{"compound": "RhRu", "space_group": "P3m1, trigonal", "method": "DFT-PBEsol", "unit cell volume [Å³]": 53.76, "number of formula units Z": 2, "volume per atom [Å³]": 13.44}
{"compound": "TaSbO₅", "space_group": "Pm, monoclinic", "method": "DFT-r2SCAN", "unit cell volume (Z = 1) [Å³]": 95.56}
{"compound": "C9H11BO4", "space_group": "P-1", "method": "r2SCAN+rVV10", "unit cell volume [Å³]": 424.5, "number of atoms in the cell": 50, "volume per atom [Å³]": 8.490}
{"compound": "orthorhombic Gd₂Mo₃O₁₂", "method": "DFT-r2SCAN", "unit cell volume [Å³]": 1163, "number of formula units Z": 4}
{"compound": "Tl₂AgBrCl₂", "space_group": "P1, triclinic", "method": "DFT-r2SCAN", "unit cell volume [Å³]": 504.0, "number of formula units Z": 3, "volume per atom [Å³]": 28.00}
{"compound": "RuB₂", "space_group": "P6₃/mmc, hexagonal", "method": "DFT-r2SCAN", "unit cell volume (Z = 4) [Å³]": 106.8, "volume per atom [Å³]": 8.900}
{"compound": "Co₂Ni₉Ir", "space_group": "P4/mmm, tetragonal", "method": "DFT-r2SCAN", "unit cell volume (12 atoms) [Å³]": 131.8, "volume per atom [Å³]": 10.98}
{"compound": "Ca₂MgAuN", "space_group": "P4/mmm, tetragonal", "method": "r2SCAN+SOC", "unit cell volume (Z = 1) [Å³]": 98.48}
{"compound": "NaMnF4", "space_group": "P2/c", "method": "r2SCAN+U+rVV10", "unit cell volume [Å³]": 149.8, "number of formula units Z": 2}
{"compound": "CsCl-type CaPd", "space_group": "Pm-3m, cubic", "method": "DFT-PBEsol", "unit cell volume [Å³]": 41.88, "number of atoms in the cell": 2, "volume per atom [Å³]": 20.94}
{"compound": "LiAgS", "space_group": "P4₂/ncm, tetragonal", "method": "DFT-r2SCAN", "unit cell volume (12 atoms) [Å³]": 226.2}
{"compound": "BaSiBi₂", "space_group": "P2₁, monoclinic", "method": "DFT-r2SCAN", "unit cell volume (Z = 20) [Å³]": 2750, "volume per atom [Å³]": 34.38}
{"compound": "GaBr₃", "space_group": "P2₁/c, monoclinic", "method": "DFT-r2SCAN", "unit cell volume [Å³]": 558.2, "number of formula units Z": 4}
{"compound": "Ag₂Cu₃Al", "space_group": "P2/m, monoclinic", "method": "DFT-PBEsol", "unit cell volume [Å³]": 82.03, "number of formula units Z": 1}
{"compound": "Zn3(BO3)2", "space_group": "P-1", "method": "DFT-r2SCAN", "unit cell volume (Z = 2) [Å³]": 218.7}
{"compound": "LaRu₂Si₂", "space_group": "I4/mmm, tetragonal", "method": "PET-MAD-S 1.6 (machine-learned potential)", "unit cell volume [Å³]": 179.6, "number of atoms in the cell": 10}
{"compound": "LuO(OH)", "space_group": "R3m, rhombohedral", "method": "r2SCAN+D4", "unit cell volume (hexagonal axes, Z = 3) [Å³]": 143.2}
{"compound": "RbInBr2", "space_group": "P4/nmm", "method": "r2SCAN+rVV10", "unit cell volume [Å³]": 293.4, "number of atoms in the cell": 8}
{"compound": "BaFe2AsTe2", "space_group": "Cmcm", "method": "r2SCAN+rVV10", "unit cell volume (Z = 4) [Å³]": 664.8}
{"compound": "Cs₂PdC₂", "space_group": "P-3m1, trigonal", "method": "PET-OMAD-S+D3(BJ) (machine-learned potential)", "unit cell volume [Å³]": 134.3, "number of formula units Z": 1}
{"compound": "Dy₄Te₃S₄", "space_group": "C2/m, monoclinic", "method": "r2SCAN+rVV10", "unit cell volume [Å³]": 599.5, "number of formula units Z": 2}
{"compound": "CdHgS₂", "space_group": "R3m, rhombohedral", "method": "SevenNet-l3i5 (machine-learned potential)", "unit cell volume (hexagonal axes, 12 atoms) [Å³]": 320.4}
{"compound": "FeNiCu₂", "space_group": "Pmm2, orthorhombic", "method": "DFT-r2SCAN", "unit cell volume (Z = 1) [Å³]": 45.44}
{"compound": "GaRuO₃", "space_group": "P2/c, monoclinic", "method": "DFT-r2SCAN", "unit cell volume [Å³]": 202.2, "number of atoms in the cell": 20, "volume per atom [Å³]": 10.11}
{"compound": "Zn₂Al₂O₅", "space_group": "C2/m, monoclinic", "method": "DFT-r2SCAN", "unit cell volume (144 atoms) [Å³]": 1414, "volume per atom [Å³]": 9.820}
{"compound": "Pt₁₀PbSi", "space_group": "Pmmm, orthorhombic", "method": "HISS", "unit cell volume [Å³]": 184.6, "number of formula units Z": 1, "volume per atom [Å³]": 15.38}
{"compound": "Y₅SiS₄", "space_group": "I4/m, tetragonal", "method": "DFT-HSE06", "unit cell volume (Z = 2) [Å³]": 435.3}
{"compound": "Ga₃PAs₂", "space_group": "Cc, monoclinic", "method": "DFT (LDA)", "unit cell volume (24 atoms) [Å³]": 516.7}
{"compound": "CsLi2P", "space_group": "R-3m", "method": "PET-MAD-S 1.6 (machine-learned potential)", "unit cell volume (hexagonal axes) [Å³]": 304.9, "number of atoms in the cell": 12}
{"compound": "Co₂HfSi₂", "space_group": "I4/mmm, tetragonal", "method": "vdW-DF3-opt2", "unit cell volume (10 atoms) [Å³]": 130.9}
{"compound": "NiV₂O₆", "space_group": "C2/m, monoclinic", "method": "r2SCAN+U+rVV10", "unit cell volume [Å³]": 192.1, "number of atoms in the cell": 18}
{"compound": "TaMo₃Se₇Te", "space_group": "P3m1, trigonal", "method": "optB88-vdW", "unit cell volume [Å³]": 268.9, "number of formula units Z": 1}